crystal & space group & method & DOS at E$_{F}$ [per eV per atom] \\
\hline
Ba$_{2}$GeIr$_{3}$O$_{12}$ & R$\bar{3}$m, No. 166 & DFT (r2SCAN) & 0.093 \\